[r2SCAN+rVV10] C₁₄H₂₀AuNS [P1̄]: unit cell volume = 677.8 Å³, number of formula units Z = 2